Simulation summary

* CdNaSbS3 (No. 15): DFT-r2SCAN unit cell volume 1132 Å³, number of atoms in the cell 48
* Ru3YSi2 (No. 66): r2SCAN+rVV10 unit cell volume (Z = 4) 377.0 Å³
* MoYBa2O6 (No. 225): DFT-r2SCAN unit cell volume (40 atoms) 590.8 Å³
* Al3GaPAs2Sb (Cm): DFT-PBEsol unit cell volume 377.3 Å³, number of formula units Z 2